DFT results

MgHfN2 [No. 141] by HSE06 hybrid DFT → volume of the unit cell 178.4 Å³, number of formula units Z 4